Calculated properties

[r2SCAN+rVV10] orthorhombic CuNiAl3 [No. 63] (remark: doubtful: it includes the strain energy of another functional's geometry): energy relative to the composition-weighted average of Ni2Al3 and Cu2Al3 in their I4/mmm forms = 26.24 meV/atom